Task: estimate the r²SCAN result for LaCo4Cu [P-6m2].
Answer: Bader partial charge averaged over La sites 1.41 e, Bader partial charge averaged over Co sites -0.27 e and Bader partial charge averaged over Cu sites -0.34 e

Task: estimate the r²SCAN50 result for ordered In0.8Ga0.2P0.6As0.4 [Imm2].
Answer: absorption edge at α = 10 μm⁻¹ 3.930 eV, R at 589 nm 21.83 %, RI at 589 nm 2.754, 589 nm extinction coefficient 0.000, RI at 193 nm 3.784 and 193 nm extinction coefficient 1.632

Q: What does r²SCAN give for Ti8MnCu3 [P4/mmm]?
A: The ⟨V_Bader⟩(Mn) is 19.1 Å^3 and the ⟨V_Bader⟩(Cu) is 18.1 Å^3.

Q: What does r²SCAN give for ZrTi2Rh [Immm]?
A: The color coordinate L* is 81, the CIELAB a* is 0.00, the yellowness (b*) is 7 and the C* is 7.

Q: What does r²SCAN+rVV10 give for Rb6SnBr8 [R-3]?
A: The 4p-projected electron count per Rb site in the occupied bands is 6.0, the DOS-weighted average of E − E_VBM over occupied Rb 4p states is -9.91 eV, the 5s-projected electron count per Sn site in the occupied bands is 1.9, the DOS-weighted average of E − E_VBM over occupied Sn 5s states is -4.71 eV, the 5p-projected electron count per Sn site in the occupied bands is 1.5 and the 4p-projected electron count per Br site in the occupied bands is 5.7.

Task: estimate the r²SCAN result for the (0 1 0) surface plane of Zn3S2Te [Imm2] (slab thickness = 11.9 Å).
Answer: calculated min. direct gap 1.813 eV

Task: estimate the LDA result for ScPt2Cd [P4/mmm].
Answer: V/N 16.4 A^3/atom

Q: What does r²SCAN give for LiPbYS3 [C2/m]?
A: The V_zz(Li) is -0.095 ×10²¹ V/m², the η of the EFG at Li is 0.30, the absolute value of eQV_zz/h at the lithium nucleus is 0.092 MHz, the highest Li NQR frequency is 0.047 MHz, the V_zz(Pb) is 15.2 ×10²¹ V/m² and the η of the EFG at Pb is 0.11.

Q: What does r²SCAN give for TlCuSn2S4 [Cmcm]?
A: The ω_p is 1.20 eV, the root-mean-square Fermi velocity is 4.41 ×10⁵ m/s, the product of electrical resistivity ρ and carrier mean free path λ is 158 ×10⁻¹⁶ Ω m², the smallest principal plasma frequency is 0.54 eV, the maximum plasma frequency is 1.45 eV and the ρλ along the most favorable axis is 114 ×10⁻¹⁶ Ω m².

Q: What does r²SCAN+rVV10 give for Y2SnTe [I41/amd]?
A: The Y 4d contribution to N(E_F) in states per eV per Y atom is 0.17, the Sn 5s contribution to N(E_F) in states per eV per Sn atom is 0.001, the Sn 5p contribution to N(E_F) in states per eV per Sn atom is 0.17, the Te 5s contribution to N(E_F) in states per eV per Te atom is 0.001 and the Te 5p contribution to N(E_F) in states per eV per Te atom is 0.047.

Q: What does r²SCAN+rVV10 give for Ba2ZnInN [P21/m]?
A: The compression modulus is 35 GPa.

Q: What does HSE06 give for ZnInAlTe3Se [P1]?
A: The optical dielectric constant is 7.44, the index of refraction (n) is 2.73, the birefringence is 0.107, the reflectance R (hν < E_g) is 0.215 and the electronic polarisability is 34.4 Å³ per formula unit.

Q: What does r²SCAN+rVV10 and r²SCAN give for rock-salt RbBr [Fm-3m]?
A: The electron–LO-phonon coupling constant α_e is 3.34, the electron polaron stabilization energy is 56 meV, the conduction-band polaron mass is 0.77 m₀, the hole polaron coupling constant (Froehlich alpha) is 8.37 and the average ħω_LO is 16 meV.

Q: What does r²SCAN shifted to the HSE06 gap give for Fr2AmO4 [I4/mmm]?
A: The calculated excess of the optical onset over the energy gap is 0.16 eV, the lowest photon energy with direct absorption coefficient α_dir ≥ 10 μm⁻¹ is 2.20 eV and the limiting efficiency of a 0.5-micrometre-thick solar cell based on the direct absorption spectrum is 23.7 %.

Task: estimate the r²SCAN result for Mg2HfTa3N6 [C2/m].
Answer: NN Ta–N separation 2.11 Å, NN Mg–N separation 2.16 Å and NN Hf–N separation 2.19 Å

Task: estimate the r²SCAN result for LaPd10Cu2 [Fmmm].
Answer: 5d-projected electron count per La site in the occupied bands 1.9, centroid of the occupied La 5d PDOS (E_F = 0) -2.77 eV, 4f-projected electron count per La site in the occupied bands 0.2, centroid of the occupied La 4f PDOS (E_F = 0) -1.90 eV, 4d-projected electron count per Pd site in the occupied bands 9.3 and centroid of the occupied Pd 4d PDOS (E_F = 0) -2.40 eV